r2SCAN with HSE06 band edges run on orthorhombic Mg₂SSe₂Zn [Cmc2₁], antisite S on the Se sublattice (S_Se) finished: transition level ε(0/+1) measured from the VBM = 0.15 eV, transition level ε(0/+1) measured down from the CBM = 3.39 eV
r2SCAN meta-GGA run on V5B12 [R-3m], (01-14) surface finished: surface energy σ = 3.23 J m⁻²
r2SCAN+U run on MgW4O12 [P-42m] (remark: has imaginary modes; may be too low, without LO-TO splitting) finished: phonon cut-off frequency ν_max = 921 cm-1
r2SCAN meta-GGA run on orthorhombic N₄Sr₃W [Pmn2₁] (remark: without LO-TO splitting) finished: highest optical phonon frequency at Γ = 882 cm-1
PET-OMAD-S (machine-learned potential) run on tetragonal AgCd₂GaSe₄ [I4̄2m] finished: lowest zone-center optical phonon frequency (negative if imaginary) = 38.12 cm-1, average κL at 300 K = 2.687 W/(m K), lattice thermal conductivity perpendicular to the c axis at 300 K = 2.702 W/(m K), c-axis κ_lat at 300 K = 2.656 W/(m K), lattice thermal conductivity (κxx + κyy + κzz)/3 at 300 K with one isotope per element = 2.707 W/(m K)
HSE06 hybrid DFT run on TiNbNi2Zn2 [P-3m1], at 10 GPa finished: lowest zone-center optical phonon frequency (negative if imaginary) = 101.9 cm-1
r2SCAN meta-GGA run on (101̄0) hexagonal Al₁₂Ca₃Rh₄ surface [P6₃/mmc], top layer 4 Al, then Ca finished: electron work function = 3.85 eV
r2SCAN + SOC run on Ga2Te5 [Cmc21], electrons (remark: The undoped crystal's own electrons and holes change the coefficient by 10 μV/K or more up to 10¹⁹ per cm³ at 900 K, and the second set's often at heavier doping and lower temperature too. Those values hang on the gap, and on giving electrons and holes the same relaxation time. r2SCAN usually makes a gap too narrow) finished: thermopower at 900 K for a doping level of 1e+18 cm⁻³ = -332 uV/K, thermopower at 900 K for a doping level of 1e+19 cm⁻³ = -444 uV/K, thermopower at 900 K for a doping level of 1e+20 cm⁻³ = -257 uV/K, thermopower at 900 K for a doping level of 1e+21 cm⁻³ = -74 uV/K
r2SCAN+rVV10 run on monoclinic Ag₂Se₆Sn₃Y [C2/m] finished: Ag-4d N(EF) per eV per Ag atom = 0.13, Y-4d N(EF) per eV per Y atom = 0.19, Sn-5s N(EF) per eV per Sn atom = 0.27, Sn-5p N(EF) per eV per Sn atom = 0.066, Se-4p N(EF) per eV per Se atom = 0.34
r2SCAN meta-GGA run on rhombohedral F₆HgRh [R3̄] finished: ΔHf = -1.68 eV atom⁻¹
r2SCAN meta-GGA run on MgTaRuRh [F-43m] finished: CIE 1976 lightness = 74, CIELAB red-green coordinate a* = 5, CIELAB yellow-blue coordinate b* = -3, CIELAB chroma C* = 6
r2SCAN+rVV10 run on rhombohedral AuBiSe₂ [R3̄m] finished: valence-band hole effective mass within the ab plane = 1.0 m0, hole effective mass along c = 0.47 m0
r2SCAN meta-GGA run on orthorhombic GaLa₆Zn₂ [Fmmm] finished: Bader partial charge averaged over La sites = 0.68 e, Bader partial charge averaged over Zn sites = -1.28 e, Bader partial charge averaged over Ga sites = -1.54 e
r2SCAN+rVV10 run on Ba4Bi2O [P21/m] finished: bulk modulus K = 23 GPa
r2SCAN meta-GGA run on rhombohedral N₃PuW [R3c] finished: plutonium site moment = 4.32 Bohr magnetons, tungsten site moment = 0.07 Bohr magnetons, nitrogen site moment = -0.03 Bohr magnetons
r2SCAN meta-GGA run on CsAlF4·2H2O [C2/c] finished: Vzz at the Cs nucleus = 5.38 ×10²¹ V/m², quadrupole asymmetry parameter for cesium = 0.36, absolute value of eQV_zz/h at the cesium nucleus = 0.446 MHz, highest Cs NQR frequency = 0.094 MHz, Vzz at the Al nucleus = 1.22 ×10²¹ V/m², quadrupole asymmetry parameter for aluminum = 0.33